Calculated properties

HSE06 run on CuAuIn₂Te₄ in P4̄2m, tetragonal finished: theoretical VBM–CBM gap = 1.27 eV